With r²SCAN, we obtain for HfNbRu2 [Fm-3m] a spontaneous magnetization of 0.048 T and a spin polarization P at the Fermi energy of 40 %.
Calculations on C15b LaMgNi4 with r²SCAN yield a spontaneous magnetization of 0.094 T and a spin polarization P at the Fermi energy of -59 %.
With r2SCAN+U+rVV10, we obtain for MnMo2Cl10 [No. 2] a spontaneous magnetization of 0.036 T.
Calculations on HfMnAu6 [No. 12] with r²SCAN yield a spontaneous magnetization of 0.37 T and a spin polarization P at the Fermi energy of -6 %.
With r2SCAN+U, we obtain for Ca4ZnCoSi4O14 [No. 81] a spontaneous magnetization of 0.11 T.
With r²SCAN, we obtain for CoNi5 [No. 65] a spontaneous magnetization of 1.03 T and a spin polarization P at the Fermi energy of -71 %.
Calculations on Cs3LaNp2Se6 [No. 12] with r2SCAN+rVV10 yield a spontaneous magnetization of 0.22 T.
With r2SCAN+rVV10, we obtain for Y6CuTe2 [No. 189] a spontaneous magnetization of 0.042 T and a spin polarization P at the Fermi energy of 4 %.
Calculations on Y3VFe8 [No. 160] with r²SCAN yield a spontaneous magnetization of 0.85 T and a spin polarization P at the Fermi energy of -35 %.
With r2SCAN+U, we obtain for CdNpMoO6 [No. 102] a spontaneous magnetization of 0.30 T.
Calculations on La5Sn3 [No. 193] with r²SCAN yield a spontaneous magnetization of 0.12 T and a spin polarization P at the Fermi energy of 63 %.
Calculations on HfZr2Fe9 [R-3m] with r²SCAN yield a spontaneous magnetization of 1.24 T and a spin polarization P at the Fermi energy of -18 %.
With r²SCAN, we obtain for Pd6PtCu2 [No. 136] a spontaneous magnetization of 0.19 T and a spin polarization P at the Fermi energy of -34 %.
Calculations on SnV3O8 [Cm] with r2SCAN+U yield a spontaneous magnetization of 0.24 T.
With r2SCAN+U, we obtain for BaSnVF6 [No. 1] a spontaneous magnetization of 0.25 T.
With r2SCAN+rVV10, we obtain for Eu3Bi4S9 [No. 62] a spontaneous magnetization of 0.60 T and a spin polarization P at the Fermi energy of 91 %.
With r²SCAN, we obtain for FeNi6Sb [No. 187] a spontaneous magnetization of 0.73 T and a spin polarization P at the Fermi energy of -52 %.
With r²SCAN, we obtain for CeEuF6 [No. 225] a spontaneous magnetization of 0.43 T and a spin polarization P at the Fermi energy of 100 %.
With r2SCAN+rVV10, we obtain for Tl2GdP2S7 [No. 12] a spontaneous magnetization of 0.27 T.
With r²SCAN, we obtain for ThMoB4 [Cmmm] a spontaneous magnetization of 0.056 T and a spin polarization P at the Fermi energy of 16 %.
Calculations on ordered Sr0.9375Ca0.0625 [No. 123] with r²SCAN yield a spontaneous magnetization of 0.039 T and a spin polarization P at the Fermi energy of -5 %.
Calculations on MnFe3Cr2(PO4)6 [No. 1] with r2SCAN+U yield a spontaneous magnetization of 0.028 T.
With r2SCAN+U, we obtain for NaCaPuCl6 [No. 163] a spontaneous magnetization of 0.22 T.
Calculations on Y2HfNi9 [R-3m] with r²SCAN yield a spontaneous magnetization of 0.12 T and a spin polarization P at the Fermi energy of -50 %.
Calculations on Ca2NiP [No. 38] with r²SCAN yield a spontaneous magnetization of 0.037 T and a spin polarization P at the Fermi energy of 9 %.
Calculations on Ti2RuAl3 [No. 194] with r²SCAN yield a spontaneous magnetization of 0.079 T and a spin polarization P at the Fermi energy of 52 %.
Calculations on NiRh5Ga4 [P4/mmm] with r²SCAN yield a spontaneous magnetization of 0.15 T and a spin polarization P at the Fermi energy of -49 %.
Calculations on CaCo12B6 [No. 166] with r²SCAN yield a spontaneous magnetization of 0.65 T and a spin polarization P at the Fermi energy of -22 %.
Calculations on NiPd14Zn [No. 38] with r²SCAN yield a spontaneous magnetization of 0.27 T and a spin polarization P at the Fermi energy of -69 %.
Calculations on LiCuUS3 [No. 63] with r²SCAN yield a spontaneous magnetization of 0.19 T.
With r²SCAN, we obtain for Ba6Ag2Al [No. 71] a spontaneous magnetization of 0.001 T and a spin polarization P at the Fermi energy of -18 %.
Calculations on CsMnP6O18 [No. 2] with r2SCAN+U yield a spontaneous magnetization of 0.11 T.